Computed values

Fe(110) on TiO2(110) (rutile structure) was studied in r2SCAN+rVV10, where its interface spacing equals 1.37 Å.

Within r2SCAN+rVV10, the LiTaO3(10−10)/Ru(0001) interface is found to have an interface spacing of 2.09 Å.

Within r2SCAN+rVV10, the MgO(001)/W(110) interface is found to have an interface spacing of 2.53 Å.

Within r2SCAN+rVV10, Au(001) on ZnF2(110) (rutile structure) is found to have an interface spacing of 2.09 Å.

the SnO2(101)/Ag(111) interface was studied in r2SCAN+rVV10, where its interface spacing equals 1.98 Å.

Within r2SCAN+rVV10, the baddeleyite-type HfO2(−111)/In(101) interface is found to have an interface spacing of 2.26 Å.

Within r2SCAN+rVV10, Rh(111) on SrMoO4(112) (scheelite structure) is found to have an interface spacing of 1.58 Å.

the NaF(110)/NiAl(110) interface was studied in r2SCAN+rVV10, where its interface spacing equals 2.34 Å.